Computed values

At the r2SCAN meta-GGA level, Nd6IrO12 (R-3) shows a maximum atomic-sphere spin moment excluding 4f moments of 1.23 Bohr magnetons.